- amorphous Al35La35Zr30 oxide: r²SCAN with HSE06's shift (remark: a learned potential made the glass) calculated Tauc bandgap E_g 5.505 eV, optical constant n at 633 nm 1.965
- amorphous ZrBaOx (Zr:Ba = 54:46): r²SCAN with HSE06's shift (remark: a learned potential made the glass) calculated Tauc bandgap E_g 5.168 eV, optical constant n at 633 nm 1.982
- amorphous Sb–Te–Se (37 at.% Sb, 55 at.% Te and 8 at.% Se): r²SCAN with HSE06's shift (remark: a learned potential made the glass; this method failed a lab check: Tauc gap, between like materials) calculated Tauc bandgap E_g 0.709 eV
- amorphous HfSiNbOx (Hf:Si:Nb = 58:25:17): r²SCAN with HSE06's shift (remark: a learned potential made the glass) calculated Tauc bandgap E_g 4.678 eV, optical constant n at 633 nm 1.958